DFT results

| Formula | Space group | Method | Remark | Result |
|---|---|---|---|---|
| Pr3Ni4Ge4 | Immm | r2SCAN | - | unit cell volume (22 atoms) 413.8 Å³ |
| Sc<sub>4</sub>PtPd<sub>2</sub>Zn | R-3m | mBEEF | - | unit cell volume (hexagonal axes, Z = 3) 434.2 Å³ |
| La2Pt8P | Amm2 | PBEsol | - | cell volume V 399.9 Å³; number of atoms in the cell 22 |
| double perovskite strontium aluminum tantalate | Fm-3m | r2SCAN0 | - | volume of the conventional unit cell 464.4 Å³; number of formula units Z 4 |
| CrCl3 | C2/m | rev-vdW-DF2 | - | unit cell volume 355.5 Å³; number of atoms in the cell 16; volume per atom 22.22 Å³ |
| YPtGe | P6<sub>3</sub>mc | HSE06 | doubtful | unit cell volume (6 atoms) 118.7 Å³ |
| MoMnNi<sub>2</sub> | Pmmm | PBEsol | not the ground state | cell volume 47.34 Å³; number of atoms in the cell 4; volume per atom 11.84 Å³ |
| Hg3SSeTe | Imm2 | PET-OMat-S (machine-learned potential) | - | volume of the unit cell (12 atoms) 377.3 Å³; volume per atom 31.45 Å³ |